Computed values

Compound, Symmetry, Method, Result
Rb2NpI2Br4, C2/m, r²SCAN+rVV10, hole effective mass at 22° from the c* axis 1.0 mₑ; b-axis hole effective mass 4.7 mₑ
CoTeCl, C2/m, r²SCAN+rVV10, effective mass of holes in a direction inclined at 19° to [10−1] 2.3 mₑ; b-axis hole effective mass 3.1 mₑ; effective mass of holes in a direction inclined at 22° to [101] 7.8 mₑ
C8H7BF4O2Si, P-1, r²SCAN+rVV10, hole effective mass at 2° from the a axis 1.6 mₑ; effective mass of holes at 10° to the b-axis 27 mₑ
BaGeAs2, "C2/c, #15", r²SCAN+rVV10, hole effective mass along a* 0.62 mₑ; b-axis hole effective mass 0.72 mₑ; c-axis hole effective mass 2.2 mₑ
YCuF6, R-3, DFT (r2SCAN), m* of holes parallel to the (001) plane 24 mₑ; c-axis hole effective mass 18 mₑ
ZrVI6, "P-31m, #162", r²SCAN+U+rVV10, m* of holes parallel to the (001) plane 10 mₑ; c-axis hole effective mass 4.6 mₑ
YAgSe2, "P-42_1m, #113", DFT (r2SCAN), m* of holes parallel to the (001) plane 0.60 mₑ; c-axis hole effective mass 0.58 mₑ
KAlPo2, "I4/mcm, #140", r²SCAN+rVV10, m* of holes parallel to the (001) plane 0.49 mₑ; c-axis hole effective mass 0.96 mₑ
SrY2PtO5, "P4/mbm, #127", DFT (r2SCAN), m* of holes parallel to the (001) plane 4.0 mₑ; c-axis hole effective mass 1.2 mₑ
Mn13Cr3O32, "C2/m, #12", r²SCAN+U, hole effective mass at 10° from the a axis 3.2 mₑ; b-axis hole effective mass 7.4 mₑ; hole effective mass at 10° from the c* axis 21 mₑ
Ba2CuMoO6, "C2/m, #12", DFT (r2SCAN), effective mass of holes in a direction inclined at 12° to [101] 1.4 mₑ; effective mass of holes in a direction inclined at 13° to [10−1] 6.3 mₑ; b-axis hole effective mass 8.6 mₑ
Ba3HfV2O9, "C2, #5", r²SCAN+U, effective mass of holes in a direction inclined at 4° to [10−1] 3.0 mₑ; b-axis hole effective mass 11 mₑ; effective mass of holes in a direction inclined at 16° to [101] 14 mₑ
C5H9NO2, P212121, r²SCAN+rVV10, b-axis hole effective mass 5.0 mₑ; a-axis hole effective mass 6.8 mₑ; c-axis hole effective mass 7.3 mₑ
CsBaTiF6, "Imma, #74", r²SCAN+U, a-axis hole effective mass 16 mₑ
KRa2Cr2F11, I4/mmm, r²SCAN+U, m* of holes parallel to the (001) plane 37 mₑ
BaZrMoN4, "P2_1/m, #11", DFT (r2SCAN), b-axis hole effective mass 0.63 mₑ; effective mass of holes in a direction inclined at 10° to [10−1] 7.8 mₑ; effective mass of holes in a direction inclined at 5° to [101] 31 mₑ
PmHBr2, R3m, r²SCAN+rVV10, m* of holes parallel to the (001) plane 1.4 mₑ; c-axis hole effective mass 1.1 mₑ
MgV2(PO4)2(OH)2, "P-1, #2", r²SCAN+U, effective mass of holes in a direction inclined at 2° to [111] 10 mₑ
Ac2FeSnO6, "P2_1/c, #14", r²SCAN+U, b-axis hole effective mass 4.2 mₑ; a-axis hole effective mass 8.4 mₑ
La2Cu2O5, "C2/c, #15", DFT (r2SCAN), b-axis hole effective mass 2.2 mₑ; a-axis hole effective mass 3.3 mₑ; hole effective mass perpendicular to the ab plane 38 mₑ
LuP3O9, "Cc, #9", DFT (r2SCAN), effective hole mass mh parallel to [10−1] 2.9 mₑ; hole effective mass at 22° from the c* axis 14 mₑ; b-axis hole effective mass 23 mₑ
Cr4OF11, "P2, #3", r²SCAN+U, c-axis hole effective mass 5.0 mₑ
Ba9Ge4O, "I4/m, #87", DFT (r2SCAN), m* of holes parallel to the (001) plane 1.4 mₑ; c-axis hole effective mass 0.84 mₑ
RbTbO2, "R-3m, #166", DFT (r2SCAN), m* of holes parallel to the (001) plane 1.8 mₑ; c-axis hole effective mass 3.6 mₑ